Within r2SCAN+U, CsCuMoO4 in I-4 is found to have a net magnetic moment of 0.00 μB per formula unit.

MnScB4 in Pbam was studied in PBE (remark: other calculations of this phase find no net moment), where its magnetic moment equals 0.85 μB/formula unit.